First-principles data

When hexagonal YbCN3H3 (P63/m, no. 176) is calculated with r2SCAN, the bulk modulus B_0 is 41 GPa.
When monoclinic Mn-Rh-Zn compound MnRh2Zn6 (C2/m, no. 12) is calculated with r2SCAN, the bulk modulus B_0 is 131 GPa.
We ran r2SCAN on cubic lithium orthoantimonate (I-43m, no. 217) and found that its bulk modulus B_0 is 103 GPa.
We ran PET-MAD-S 1.6 (machine-learned potential) on rhombohedral CaZnAsH (R-3m, no. 166) and found that its bulk modulus B_0 is 53 GPa.
When BaPdSi (P213) is calculated with r2SCAN, the bulk modulus B_0 is 68 GPa.
When orthorhombic Ca-Ga compound Ca2Ga (Pnma, no. 62) is calculated with r2SCAN, the bulk modulus B_0 is 31 GPa.
When Ti3PO2 (P-3m1) is calculated with r2SCAN, the bulk modulus B_0 is 163 GPa.
We ran r²SCAN+rVV10 on inverse perovskite Pr3InN and found that its bulk modulus B_0 is 80 GPa.
When orthorhombic ScZrSb2 (scandium zirconium antimonide) (Pmma, no. 51) is calculated with r²SCAN+rVV10, the bulk modulus B_0 is 85 GPa.
When tetragonal LiLaO2 (lithium lanthanum oxide) (P4/nmm, no. 129) is calculated with PBEsol, the bulk modulus B_0 is 100 GPa.
When tetragonal Mn-Fe-Co compound MnFeCo2 (P4/mmm, no. 123) is calculated with r2SCAN, the bulk modulus B_0 is 205 GPa.
We ran PET-MAD-S 1.6 (machine-learned potential) on monoclinic Sn2GeSe2S (Cm, no. 8) (remark: doubtful: it relaxed to a cell whose proportions differ from the given one's by over 8%) and found that its bulk modulus B_0 is 28 GPa.
We ran r2SCAN on monoclinic Ge2Si2O7 (P21, no. 4) and found that its bulk modulus B_0 is 15 GPa.
We ran r2SCAN on tetragonal Mn4CoCSb4 (I4/m, no. 87) and found that its bulk modulus B_0 is 49 GPa.
When tetragonal La2InGe2 (lanthanum indium germanide) (P4/mbm, no. 127) is calculated with r2SCAN, the bulk modulus B_0 is 61 GPa.
When orthorhombic CsCuAlF6 (cesium copper aluminum fluoride) (Pnma, no. 62) is calculated with r2SCAN, the bulk modulus B_0 is 52 GPa.